Simulation summary

Crystal; Space group; Case; Functional; Result
WCr₃B₂; Fmm2, #42; -; r2SCAN; "ε″ (interband, 3 eV) 20; ε″ (interband, 5 eV) 14"
AuSbSe; Pca2₁, #29; -; r2SCAN+rVV10 shifted to the HSE06 gap; "long-wavelength refractive index 4.16; ion-clamped dielectric constant 17.3; optical constant n at 589 nm 4.53; birefringence Δn at long wavelengths 0.847; birefringence at a wavelength of 589 nm 1.985; direct absorption edge (α = 1 μm⁻¹) 0.90 eV"
InOF; Fddd; electrons; r2SCAN + SOC; "300 K Seebeck coefficient when doped to 1e+18 carriers per cubic centimeter -323 uV/K; 300 K Seebeck coefficient when doped to 1e+19 carriers per cubic centimeter -144 uV/K; 300 K Seebeck coefficient when doped to 1e+20 carriers per cubic centimeter -39 uV/K"
Mg₂Pd₅Pt₅; C2/m, #12; -; r2SCAN; "real dielectric function ε1(633 nm) -13; imaginary part of the dielectric constant at a wavelength of 633 nm 21"